Calculated properties

Cu3AgSi2S2Se4 (P1) by DFT (PBEsol) → volume of the unit cell 238.2 Å³, number of atoms in the cell 12
Ni6GaGe2Sb (Cmcm) by DFT (r2SCAN) → volume of the unit cell 1031 Å³, number of formula units Z 8
In3GaN2Sb2 (C2/m) by DFT (LDA) → volume of the unit cell 308.5 Å³, number of formula units Z 2, volume per atom 19.28 Å³
Heusler TiFe2Sn (Fm-3m) by DFT (r2SCAN) → volume of the unit cell (16 atoms) 214.9 Å³
intermetallic Cd6Ag2Ga (P-3m1) by SOGGA → volume of the unit cell (Z = 1) 171.4 Å³
rock-salt TiC by DFT (PBEsol) → volume of the unit cell (Z = 4) 79.21 Å³, volume per atom 9.901 Å³
yttrium scandium indium nitride (YScInN3) (Imm2) by DFT (PBEsol) → volume of the unit cell 152.6 Å³, number of formula units Z 2, volume per atom 12.72 Å³
Al6GaP4As3 (R3m) by GFN1-xTB (tight binding) → volume of the unit cell (hexagonal axes, 42 atoms) 911.3 Å³
Cs6S2ICl (P-6m2) by SevenNet-l3i5 (machine-learned potential) → volume of the unit cell (10 atoms) 471.3 Å³, volume per atom 47.13 Å³
C3H5AuClN (P21/m) by rVV10 → volume of the unit cell (Z = 2) 266.9 Å³
intermetallic NbMn4Al8 (I4/mmm) by DFT (r2SCAN) → volume of the unit cell (26 atoms) 378.6 Å³
intermetallic ScGa2 (P6/mmm) by SevenNet-0 (machine-learned potential) → volume of the unit cell (3 atoms) 53.48 Å³
CaAg2SiSe2S2 (C2) by hybrid DFT (HSE06) → volume of the unit cell 372.7 Å³, number of atoms in the cell 16, volume per atom 23.29 Å³
H2Si2O3 (P321) by DFT (r2SCAN) → volume of the unit cell 107.0 Å³, number of formula units Z 1, volume per atom 15.29 Å³
platinum copper germanide (Pt3Cu2Ge) (Cmmm) by MACE-MPA-0 (machine-learned potential) → volume of the unit cell (Z = 2) 170.6 Å³, volume per atom 14.21 Å³
hafnium zirconium niobium nitride (HfZrNb3N5) (Imm2) by DFT (PBE) → volume of the unit cell (20 atoms) 224.6 Å³
intermetallic Sr2MgZn (Cmmm) by DFT (r2SCAN) → volume of the unit cell (8 atoms) 263.4 Å³, volume per atom 32.92 Å³
FrAgCuPo2 (I-4m2) by hybrid DFT (HSE06) → volume of the unit cell 340.6 Å³, number of formula units Z 2
ZrTaGe2Si2 (C2) by vdW-DF-cx → volume of the unit cell (Z = 2) 194.8 Å³
intermetallic Pd2Cu2Sn (I4mm) by HISS → volume of the unit cell 150.0 Å³, number of formula units Z 2
Ge2SSe (Pmc21) by rev-vdW-DF2 → volume of the unit cell 177.6 Å³, number of atoms in the cell 8, volume per atom 22.20 Å³
intermetallic Ta2Cr3Al (R-3m) by DFT (r2SCAN) → volume of the unit cell (hexagonal axes) 251.6 Å³, number of atoms in the cell 18
Ti2CS2 (I4/mmm) by PBE+D3(BJ) → volume of the unit cell (10 atoms) 165.9 Å³
potassium tin iodide (KSn2I5) (I4/mcm) by r2SCAN+rVV10 → volume of the unit cell 1207 Å³, number of atoms in the cell 32, volume per atom 37.71 Å³
Ga2IBr (Amm2) by r2SCAN+rVV10 → volume of the unit cell (8 atoms) 255.1 Å³
In2ZnGeN4 (I-4) by DFT (PBEsol) → volume of the unit cell (16 atoms) 212.0 Å³
ThNiAsN (P4/nmm) by r2SCAN+rVV10 → volume of the unit cell 135.6 Å³, number of atoms in the cell 8
NiCuSb2 (P-3m1) by hybrid DFT (HSE06) → volume of the unit cell (4 atoms) 73.08 Å³
magnesium cobalt selenide (Mg2CoSe3) (P4/nmm) by r2SCAN+rVV10 → volume of the unit cell (Z = 12) 1424 Å³
intermetallic NiRuAl3 (Cmcm) by DFT (PBEsol) → volume of the unit cell (Z = 4) 261.5 Å³
Sc2SbTe (Pmma) by r2SCAN+rVV10 → volume of the unit cell (Z = 2) 204.3 Å³
Y5Ge2Sb2 (Cmce) by DFT (r2SCAN) → volume of the unit cell 956.9 Å³, number of atoms in the cell 36